formula, symmetry, method, remark, bulk over shear modulus, longitudinal sound speed [km/s], transverse sound speed [km/s], mean sound speed [km/s], Debye temperature [K], minimum lattice thermal conductivity [W/(m K)]
Sc3CoRu2, P4/mmm, DFT (r2SCAN), "metallic, and in good metals electrons carry most of the heat", 2.22, 5.53, 2.93, 3.28, 387, 1.0
Mn6LuGe6, "P6/mmm, no. 191", DFT (r2SCAN), "metallic, and in good metals electrons carry most of the heat", 1.38, 5.68, 3.45, 3.81, 467, 1.2
Ag6GeO8S, "I4_1/amd, no. 141", DFT (r2SCAN), -, 3.77, 4.07, 1.80, 2.03, 251, 0.74
C10H12ClN3O, "P-1, no. 2", r2SCAN+rVV10, -, 2.76, 3.80, 1.88, 2.11, 300, 0.96
Cr6YSi6, "Amm2, no. 38", DFT (r2SCAN), "metallic, and in good metals electrons carry most of the heat", 0.82, 6.74, 4.60, 5.01, 617, 1.5
Ga3Co4Fe, "P4/mmm, no. 123", DFT (r2SCAN), "metallic, and in good metals electrons carry most of the heat", 1.91, 5.96, 3.31, 3.69, 484, 1.4
ZnCoTi, "P4mm, no. 99", DFT (r2SCAN), "metallic, and in good metals electrons carry most of the heat", 1.82, 5.70, 3.21, 3.57, 446, 1.2
SnMg16La2, "R3m, no. 160", DFT (r2SCAN), "metallic, and in good metals electrons carry most of the heat", 1.23, 5.52, 3.45, 3.80, 389, 0.82
GaPt12Pd3, "P4/mmm, no. 123", DFT (r2SCAN), "metallic, and in good metals electrons carry most of the heat", 4.03, 4.19, 1.81, 2.04, 246, 0.71
Al4Pd2Sc3, "C2/m, no. 12", DFT (r2SCAN), "metallic, and in good metals electrons carry most of the heat", 1.73, 6.22, 3.55, 3.95, 451, 1.1
ordered LaRh2Ge0.5Si1.5, "P-4m2, no. 115", DFT (r2SCAN), "metallic, and in good metals electrons carry most of the heat", 2.57, 5.36, 2.71, 3.04, 347, 0.88
Ir2TaTi, "P4/mmm, no. 123", DFT (r2SCAN), "metallic, and in good metals electrons carry most of the heat", 2.46, 5.04, 2.59, 2.90, 347, 0.92